Tm2Mo3Si4 [P21/c], (010) surface, ending in TmMo over Si; r2SCAN; Mo surface-atom displacement along the outward normal, referenced to the slab center: -0.24 Å; Tm surface-atom displacement along the outward normal, referenced to the slab center: 0.01 Å
Ga$_{2}$Li$_{3}$(10$\bar{1}$1) slab [R$\bar{3}$m], Li-terminated, with Ga, Li and Ga beneath; r2SCAN; Li surface-atom displacement along the outward normal, referenced to the slab center: 0.47 Å
Al$_{8}$ZnNi$_{6}$(11$\bar{2}$6) slab [R$\bar{3}$], Al8ZnNi6-terminated, with Al8ZnNi6 beneath; r2SCAN; Ni surface-atom displacement along the outward normal, referenced to the slab center: -0.09 Å; Zn surface-atom displacement along the outward normal, referenced to the slab center: 0.17 Å
rock-salt ZrN(1 1 1) slab [Fm$\bar{3}$m], terminated by a half layer of Zr, with N beneath; r2SCAN; Zr surface-atom displacement along the outward normal, referenced to the slab center: -0.25 Å
PdK$_{2}$Se$_{2}$(0 1 1) slab [Immm], K-terminated, with Se beneath; r2SCAN+rVV10; K surface-atom displacement along the outward normal, referenced to the slab center: -0.13 Å
AgYTeS(0001) slab [R$\bar{3}$m], S-terminated, with Y beneath; r2SCAN+rVV10; S surface-atom displacement along the outward normal, referenced to the slab center: 0.13 Å
V$_{2}$C(0001) slab [P$\bar{3}$m1], V-terminated, with C beneath; r2SCAN; V surface-atom displacement along the outward normal, referenced to the slab center: -0.03 Å
SrCa2In2Ge [Cmcm], (010) surface, ending in Sr over 2 Ca; r2SCAN; Sr surface-atom displacement along the outward normal, referenced to the slab center: 0.06 Å
AuEuAs(10$\bar{1}$0) slab [P6$_{3}$/mmc], terminated by a half layer of Eu, with AuAs beneath; r2SCAN; Eu surface-atom displacement along the outward normal, referenced to the slab center: -0.39 Å
CaPtGa [Pnma], (100) surface, ending in Ca over Ga; r2SCAN; Ca surface-atom displacement along the outward normal, referenced to the slab center: -0.14 Å
orthorhombic Cu2GeSe3 [Imm2], (010) surface, ending in CuSe over GeSe; r2SCAN; Cu surface-atom displacement along the outward normal, referenced to the slab center: -0.54 Å; Se surface-atom displacement along the outward normal, referenced to the slab center: 0.05 Å
K4Mo2O6S2·3H2O [C2/c], (001) surface, ending in OH over K; r2SCAN; H surface-atom displacement along the outward normal, referenced to the slab center: -0.14 Å; O surface-atom displacement along the outward normal, referenced to the slab center: -0.07 Å
Ni$_{2}$CaGe$_{2}$(1 0 3) slab [I4/mmm], Ni-terminated, with Ge beneath; r2SCAN; Ni surface-atom displacement along the outward normal, referenced to the slab center: -0.40 Å